monoclinic Mn2NbS6 [C2/m, monoclinic] by derived from the RPA on formation and cohesion (on r2SCAN's orbitals) -> RPA heat of formation per unit mass 1.737 kJ/g